{"compound": "K2MgSn", "space_group": "P21/m", "system": "elements: Mg and Sn", "method": "DFT (r2SCAN)", "energy of the cheapest swap of Mg and Sn [eV]": 1.93}